Simulation summary

Q: What does r²SCAN give for KAsSeO$_6$ (P312, no. 149)?
A: The m$_e$* is 0.68 mₑ.

Q: What does GLLB-SC give for ordered In$_{0.25}$Al$_{0.75}$P (Pm, no. 6)?
A: The m$_e$* is 0.33 mₑ.